Calculated properties

[r²SCAN] Al9Zn4La11 in Cmmm, #65: partial DOS of La 5d states at E_F per eV and La atom = 0.79, partial DOS of La 4f states at E_F per eV and La atom = 0.084, partial DOS of Zn 3d states at E_F per eV and Zn atom = 0.017, partial DOS of Al 3p states at E_F per eV and Al atom = 0.30
[r²SCAN] FeCr2V3 in P4/mmm, #123: partial DOS of V 3d states at E_F per eV and V atom = 0.43, partial DOS of Cr 3d states at E_F per eV and Cr atom = 0.29, partial DOS of Fe 3d states at E_F per eV and Fe atom = 0.21
[r²SCAN] Sc3Ba4O10 in I4/mmm, #139: partial DOS of Ba 5d states at E_F per eV and Ba atom = 0.065, partial DOS of Sc 3d states at E_F per eV and Sc atom = 0.043, partial DOS of O 2p states at E_F per eV and O atom = 1.02
[r²SCAN] CoWTi2 in P4/mmm, #123: partial DOS of Ti 3d states at E_F per eV and Ti atom = 0.59, partial DOS of W 5d states at E_F per eV and W atom = 0.73, partial DOS of Co 3d states at E_F per eV and Co atom = 0.30
[r²SCAN] InZn2Ba in R3m, #160: partial DOS of Ba 5d states at E_F per eV and Ba atom = 1.09, partial DOS of Zn 3d states at E_F per eV and Zn atom = 0.010, partial DOS of In 5s states at E_F per eV and In atom = 0.025, partial DOS of In 5p states at E_F per eV and In atom = 0.85
[r²SCAN] MoNi14Pt in Amm2: partial DOS of Mo 4d states at E_F per eV and Mo atom = 0.99, partial DOS of Ni 3d states at E_F per eV and Ni atom = 1.03, partial DOS of Pt 5d states at E_F per eV and Pt atom = 0.31
[r²SCAN] Al2Cu8Ge in C2/m, #12: partial DOS of Cu 3d states at E_F per eV and Cu atom = 0.088, partial DOS of Al 3p states at E_F per eV and Al atom = 0.36, partial DOS of Ge 4s states at E_F per eV and Ge atom = 0.065, partial DOS of Ge 4p states at E_F per eV and Ge atom = 0.48
[r²SCAN] Ga4Cr2Hf in I4/mmm, #139: partial DOS of Hf 5d states at E_F per eV and Hf atom = 0.24, partial DOS of Cr 3d states at E_F per eV and Cr atom = 0.40, partial DOS of Ga 4s states at E_F per eV and Ga atom = 0.067, partial DOS of Ga 4p states at E_F per eV and Ga atom = 0.077
[r²SCAN] ZnZr2Sb3 in P-4m2, #115: partial DOS of Zr 4d states at E_F per eV and Zr atom = 0.89, partial DOS of Zn 3d states at E_F per eV and Zn atom = 0.013, partial DOS of Sb 5s states at E_F per eV and Sb atom = 0.007, partial DOS of Sb 5p states at E_F per eV and Sb atom = 0.20
[r²SCAN] Ga4Au4Ca3 in Immm, #71: partial DOS of Ca 3d states at E_F per eV and Ca atom = 0.35, partial DOS of Au 5d states at E_F per eV and Au atom = 0.064, partial DOS of Ga 4s states at E_F per eV and Ga atom = 0.067, partial DOS of Ga 4p states at E_F per eV and Ga atom = 0.37
[r²SCAN] GaFe4Y in F-43m, #216: partial DOS of Y 4d states at E_F per eV and Y atom = 0.42, partial DOS of Fe 3d states at E_F per eV and Fe atom = 0.67, partial DOS of Ga 4s states at E_F per eV and Ga atom = 0.024, partial DOS of Ga 4p states at E_F per eV and Ga atom = 0.44
[r²SCAN] MoMnFe in R-3m: partial DOS of Mo 4d states at E_F per eV and Mo atom = 0.78, partial DOS of Mn 3d states at E_F per eV and Mn atom = 0.61, partial DOS of Fe 3d states at E_F per eV and Fe atom = 0.92
[r²SCAN] Ga4AuPd3Ca2 in P-4m2, #115: partial DOS of Ca 3d states at E_F per eV and Ca atom = 0.46, partial DOS of Pd 4d states at E_F per eV and Pd atom = 0.25, partial DOS of Au 5d states at E_F per eV and Au atom = 0.13, partial DOS of Ga 4s states at E_F per eV and Ga atom = 0.075, partial DOS of Ga 4p states at E_F per eV and Ga atom = 0.61
[r²SCAN] InLa3Li3Si2 in P-62m, #189: partial DOS of La 5d states at E_F per eV and La atom = 0.29, partial DOS of La 4f states at E_F per eV and La atom = 0.041, partial DOS of In 5s states at E_F per eV and In atom = 0.015, partial DOS of In 5p states at E_F per eV and In atom = 0.96, partial DOS of Si 3p states at E_F per eV and Si atom = 0.20
[r²SCAN] Ag2MgSr2 in C2/c, #15: partial DOS of Sr 4d states at E_F per eV and Sr atom = 0.70, partial DOS of Ag 4d states at E_F per eV and Ag atom = 0.031
[r²SCAN] Ga4IrMg in Pmma, #51: partial DOS of Ir 5d states at E_F per eV and Ir atom = 0.19, partial DOS of Ga 4s states at E_F per eV and Ga atom = 0.028, partial DOS of Ga 4p states at E_F per eV and Ga atom = 0.16
[r²SCAN] Sc2Pd3Au2 in C2/m: partial DOS of Sc 3d states at E_F per eV and Sc atom = 0.62, partial DOS of Pd 4d states at E_F per eV and Pd atom = 0.11, partial DOS of Au 5d states at E_F per eV and Au atom = 0.045
[r²SCAN] Co3MnB4 in Pm, #6: partial DOS of Mn 3d states at E_F per eV and Mn atom = 0.81, partial DOS of Co 3d states at E_F per eV and Co atom = 0.75, partial DOS of B 2p states at E_F per eV and B atom = 0.086
[r²SCAN] Zr3Hf3Sc in P63/m, #176: partial DOS of Sc 3d states at E_F per eV and Sc atom = 0.42, partial DOS of Hf 5d states at E_F per eV and Hf atom = 0.48, partial DOS of Zr 4d states at E_F per eV and Zr atom = 0.65
[r²SCAN] Ga3Sr2Ba2 in C2/m, #12: partial DOS of Ba 5d states at E_F per eV and Ba atom = 0.55, partial DOS of Sr 4d states at E_F per eV and Sr atom = 0.58, partial DOS of Ga 4s states at E_F per eV and Ga atom = 0.033, partial DOS of Ga 4p states at E_F per eV and Ga atom = 0.67
[r²SCAN] YAlSn in Cmcm: partial DOS of Y 4d states at E_F per eV and Y atom = 0.42, partial DOS of Al 3p states at E_F per eV and Al atom = 0.11, partial DOS of Sn 5s states at E_F per eV and Sn atom = 0.014, partial DOS of Sn 5p states at E_F per eV and Sn atom = 0.31
[r²SCAN+rVV10] SnZrSe2 in R-3m, #166: partial DOS of Zr 4d states at E_F per eV and Zr atom = 1.01, partial DOS of Sn 5s states at E_F per eV and Sn atom = 0.066, partial DOS of Sn 5p states at E_F per eV and Sn atom = 0.56, partial DOS of Se 4p states at E_F per eV and Se atom = 0.11
[r²SCAN] Al3AuSr2 in Fmmm, #69: partial DOS of Sr 4d states at E_F per eV and Sr atom = 0.46, partial DOS of Au 5d states at E_F per eV and Au atom = 0.089, partial DOS of Al 3p states at E_F per eV and Al atom = 0.65
[r²SCAN] Au3Cu2La3 in Cmcm, #63: partial DOS of La 5d states at E_F per eV and La atom = 1.14, partial DOS of La 4f states at E_F per eV and La atom = 0.13, partial DOS of Cu 3d states at E_F per eV and Cu atom = 0.074, partial DOS of Au 5d states at E_F per eV and Au atom = 0.062